a Pm-3m YbHg(100)/Fm-3m Cu(100) stack, lattice match 3 was studied in r2SCAN+rVV10, where its work of separation equals 2.60 J/m², its shortest distance across equals 2.95 Å and its contact potential equals -1.33 eV.

Within r2SCAN+rVV10, P63mc ZnS(10-10) [4H polytype] on Fm-3m PbSe(111) is found to have a work of separation of 0.34 J/m², a shortest distance across of 2.42 Å and an interface dipole of 0.87 eV.

MoB(112) (α-MoB type) covered by Sb(0001) was studied in r2SCAN+rVV10, where its work of separation equals 1.31 J/m², its work of adhesion (at most twice the metal's surface energy) equals 0.60 J/m², its contact angle equals 0 degrees and its spacing equals 2.14 Å.

an Im-3m Li(110)/Pm-3m TiRu(110) stack was studied in r2SCAN+rVV10, where its work of separation equals 2.16 J/m², its shortest distance across equals 2.69 Å and its contact potential equals -1.41 eV.

Within r2SCAN+rVV10, a Fm-3m ThSe(100)/P4/mmm FePt(001) stack is found to have a work of separation of 3.14 J/m², a shortest distance across of 2.69 Å and a contact potential of -2.62 eV.

AgMg(110) on PtSi(111) (MnP structure) was studied in r2SCAN+rVV10 (remark: this method failed its lab check), where its work of separation equals 2.36 J/m², its work of adhesion (at most twice the metal's surface energy) equals 2.18 J/m² and its contact angle equals 0 degrees.

a F-43m ZnSe(110)/P-62m CaP(10-10) stack was studied in r2SCAN+rVV10, where its work of separation equals 0.961 J/m², its shortest distance across equals 2.34 Å and its interface dipole equals 1.13 eV.

Within r2SCAN+rVV10, a P63/mmc C(0001)/P21/m TiS3(001) stack (remark: this method failed a lab check: work of separation) is found to have a work of separation of 0.34 J/m².

Ibam V6Si5(110) on Pnma Ca2Ge(100), fit 2 was studied in r2SCAN+rVV10 (remark: this method failed a lab check: work of separation), where its work of separation equals 1.78 J/m².

Within r2SCAN+rVV10, Fm-3m KF(100) on Fm-3m LiBr(100) is found to have a work of separation of 0.311 J/m², a shortest distance across of 2.86 Å and an interface dipole of -1.78 eV.

a R-3m TlErS2(0001)/P63mc CdS(10-10) stack was studied in r2SCAN+rVV10, where its work of separation equals 0.239 J/m², its shortest distance across equals 3.07 Å and its interface dipole equals -0.556 eV.

a P63/mmc V2AlC(0001)/P-3m1 PtTe2(0001) stack was studied in r2SCAN+rVV10, where its work of separation equals 2.32 J/m², its shortest distance across equals 2.56 Å and its contact potential equals 0.32 eV.